Computed values

r2SCAN run on rhombohedral Au₂GeBi (R3̄m) finished: resistivity times mean free path along worst axis = 10.4 ×10⁻¹⁶ Ω m²
r2SCAN run on monoclinic Sr₂RhZn₂ (C2/m) finished: resistivity times mean free path along worst axis = 45.5 ×10⁻¹⁶ Ω m²
r2SCAN run on tetragonal Cu₄Au₅In (P4/mmm) finished: resistivity times mean free path along worst axis = 11.7 ×10⁻¹⁶ Ω m²
r2SCAN run on monoclinic Fe₆BP (C2) finished: resistivity times mean free path along worst axis = 29.0 ×10⁻¹⁶ Ω m², spin polarisation of current = 74 %
r2SCAN run on tetragonal Sc₅RuRh₄ (P4/mmm) finished: resistivity times mean free path along worst axis = 21.5 ×10⁻¹⁶ Ω m²
r2SCAN run on orthorhombic Sr₂Au₅Sn₃ (Ibam) finished: resistivity times mean free path along worst axis = 29.6 ×10⁻¹⁶ Ω m²
r2SCAN run on HfPt6Al (P4/mmm) finished: resistivity times mean free path along worst axis = 18.3 ×10⁻¹⁶ Ω m²
r2SCAN run on hexagonal La₃IrGa₃Sn₂ (P6̄2m) finished: resistivity times mean free path along worst axis = 40.4 ×10⁻¹⁶ Ω m²
r2SCAN run on hexagonal HfPtIn (P6̄2c) finished: resistivity times mean free path along worst axis = 92.3 ×10⁻¹⁶ Ω m²
r2SCAN run on Sc7Zr5 (Cm) finished: resistivity times mean free path along worst axis = 37.8 ×10⁻¹⁶ Ω m², spin polarisation of current = -6 %
r2SCAN run on monoclinic Au₄AlSn₅ (C2/m) finished: resistivity times mean free path along worst axis = 29.9 ×10⁻¹⁶ Ω m²
r2SCAN run on tetragonal hafnium silicon selenide (P4/nmm) finished: resistivity times mean free path along worst axis = 160 ×10⁻¹⁶ Ω m²